Computed values

r2SCAN+rVV10 with HSE06 band edges gives P-3m1 Pr2O2Se(0001) on a Fm-3m SrF2(111) substrate (remark: 4f levels left out) a hole barrier from Pr2O2Se into SrF2 of 4.63 eV and an electron barrier from SrF2 into Pr2O2Se of -1.44 eV.

r2SCAN+rVV10 gives P-4m2 Si3Ge(112) [diamond structure (110)] on a Fd-3m Ge(110) substrate (remark: not checked against measurements) a hole barrier from Si3Ge into Ge of -0.57 eV and an electron barrier from Ge into Si3Ge of -0.48 eV.

HSE06 gives I-42d CdSnP2(110) on an I-42d ZnSnAs2(110) substrate (remark: not checked against measurements) a hole barrier from CdSnP2 into ZnSnAs2 of -0.42 eV and an electron barrier from ZnSnAs2 into CdSnP2 of 0.13 eV.

r2SCAN+rVV10 with HSE06 band edges gives P-31m CdAs2O6(10-11) on an I-42d CuInSe2(110) substrate a hole barrier from CdAs2O6 into CuInSe2 of -2.99 eV and an electron barrier from CuInSe2 into CdAs2O6 of 0.490 eV.

r2SCAN+rVV10 with HSE06 band edges gives P63/mmc YCuO2(11-20) on a C2/m Al2O3(100) substrate a hole barrier from YCuO2 into Al2O3 of 1.85 eV and an electron barrier from Al2O3 into YCuO2 of -0.860 eV.

r2SCAN+rVV10 with HSE06 band edges predicts that F-43m AlSb(110) on an I41/amd ZrSiO4(100) substrate has a hole barrier from AlSb into ZrSiO4 of 4.63 eV and an electron barrier from ZrSiO4 into AlSb of -0.30 eV.

r2SCAN+rVV10 with HSE06 band edges predicts that P42/mnm MgF2(101) on P212121 BaGeO3(001) has a hole barrier from MgF2 into BaGeO3 of -2.15 eV and an electron barrier from BaGeO3 into MgF2 of 1.98 eV.

r2SCAN+rVV10 predicts that I-42d ZnSnP2(110) on P-4m2 AlInP2(100) [zincblende (110)] (remark: not checked against measurements) has a hole barrier from ZnSnP2 into AlInP2 of 0.31 eV and an electron barrier from AlInP2 into ZnSnP2 of -0.20 eV.

r2SCAN+rVV10 with HSE06 band edges predicts that C2/c Nb2O5(100) on P42/mnm SnO2(101) has a hole barrier from Nb2O5 into SnO2 of -0.00144 eV and an electron barrier from SnO2 into Nb2O5 of 1.25 eV.

r2SCAN+rVV10 with HSE06 band edges predicts that R-3m CdCN2(11-20) on Pnma GeSe(100) has a hole barrier from CdCN2 into GeSe of -0.518 eV and an electron barrier from GeSe into CdCN2 of 1.75 eV.

r2SCAN+rVV10 with HSE06 band edges gives Pnna BiNbO4(010) on a R-3c Al6Ge5(10-11) substrate a hole barrier from BiNbO4 into Al6Ge5 of -2.93 eV.

r2SCAN+rVV10 with HSE06 band edges gives C2/c Y2MoO6(010) on a P-43m Cu3VS4(110) substrate a hole barrier from Y2MoO6 into Cu3VS4 of -2.37 eV and an electron barrier from Cu3VS4 into Y2MoO6 of -1.04 eV.